Calculations on NbMoAs4 in P1 with DFT (LDA) yield a cell volume V (6 atoms) of 102.6 Å³.
With PET-MAD-S 1.6 (machine-learned potential), we obtain for Cd2 Hg3 Se1 Te4 in Imm2, #44 a unit cell volume of 683.6 Å³, a number of atoms in the cell of 20 and a volume per atom of 34.18 Å³.
With DFT-PBE, we obtain for Ni3 Si2 Sn1 in Cmc2_1, #36 a unit-cell volume (24 atoms) of 340.3 Å³.
With hybrid DFT (HSE06), we obtain for Ta1 Ti5 in P-62m, #189 a volume of the conventional unit cell of 104.5 Å³ and a number of formula units Z of 1.
With MACE-MPA-0 (machine-learned potential), we obtain for Dy1 Ir1 Si3 in I4mm, #107 a unit-cell volume (10 atoms) of 173.0 Å³.
Calculations on Mn2 P2 Y1 in I4/mmm, #139 with DFT (r2SCAN) yield a volume of the conventional unit cell (Z = 2) of 161.1 Å³ and a volume per atom of 16.11 Å³.
Calculations on O7 Pa1 Rb1 V2 in P4/mmm, #123 with DFT (r2SCAN) yield a unit-cell volume (11 atoms) of 147.0 Å³.
Calculations on Ag1 Bi1 P2 Se6 in R-3, #148 with DFT (r2SCAN) yield a unit-cell volume (hexagonal axes, Z = 6) of 1627 Å³.